First-principles data

[HSE06 hybrid DFT] HfTi2Pt4Bi4 [I-42m], fixed HfTi2Pt4Sb4 cell: calculated smallest direct gap = 1.593 eV
[r2SCAN+rVV10] Hg2Cd2ZnTe5(100) surface [I-4m2], outermost layer Hg2Cd2ZnTe5, subsurface Hg2Cd2ZnTe5, from the bulk band edges: surface ionization energy = 5.22 eV
[r2SCAN meta-GGA] IrCuZn2 [Cmmm]: interband ε2 (3 eV) = 11, interband ε2 (5 eV) = 8.5
[r2SCAN meta-GGA] Cu3Ag [P4/nmm]: reflectance (450 nm) = 64 %, reflectance (550 nm) = 70 %, reflectance (633 nm) = 78 %, reflectance (650 nm) = 80 %
[r2SCAN meta-GGA] MnNiAl12 [Amm2]: states at the Fermi level per eV per atom of its element (Mn 3d) = 0.75, states at the Fermi level per eV per atom of its element (Ni 3d) = 0.36, states at the Fermi level per eV per atom of its element (Al 3p) = 0.19
[r2SCAN meta-GGA] Ti2PtAuAl2 [P-6m2]: magnon bandwidth = 310 meV
[PET-OMat-S (machine-learned potential)] ordered Mg0.8Hg0.2Se [I4/mmm]: shear modulus (Hill average) = 32.40 GPa, Young's modulus (Hill average) = 81.68 GPa, elastic constant C11 = 113.2 GPa, elastic constant C12 = 37.59 GPa, elastic constant C13 = 34.33 GPa, elastic constant C33 = 80.23 GPa
[r2SCAN+D3(BJ)] SbN9 [R-3], 8 GPa: volume = 11.6 Å³ per atom
[r2SCAN meta-GGA] MnNi2Rh5 [I4/mmm]: formation energy = -0.09 eV per atom
[r2SCAN + SOC] β-BaB4O7, valence-band holes: highest power factor over relaxation time (300 K) = 13 ×10¹⁰ W/(m K² s), highest power factor over relaxation time (900 K) = 18 ×10¹⁰ W/(m K² s)
[r2SCAN+rVV10] ZnGa2O2 [P2_1/m]: formation energy = -1.36 eV per atom
[r2SCAN+rVV10] F-43m SiGe(110) on Pbcn MgNb2O6(100): work of separation = 0.92 J/m², shortest distance across = 1.75 Å, interface dipole = 2.09 eV
[r2SCAN meta-GGA] ordered Sc0.125Al0.875N [Cm]: formation energy = -1.61 eV per atom
[r2SCAN meta-GGA] Pb4Zr3TiO12 [Pm]: largest longitudinal e = 5.15 C/m², largest longitudinal d = 84.1 pC/N, largest shear d = 185 pC/N, size of hydrostatic d = 14.6 pC/N, largest longitudinal g = 100 mV m/N, largest thickness coupling k2 = 27.6 %
[r2SCAN+rVV10] Cu2MgGeTe4 [I-42m]: volume = 28.0 Å³ per atom
[r2SCAN+rVV10 shifted to the HSE06 gap] C12H14N2O3S [P-1]: refractive index at long wavelengths = 1.73, electronic permittivity = 3.01, refractive index at 589 nm = 1.77, birefringence at long wavelengths = 0.309, birefringence at 589 nm = 0.359, Abbe number = 24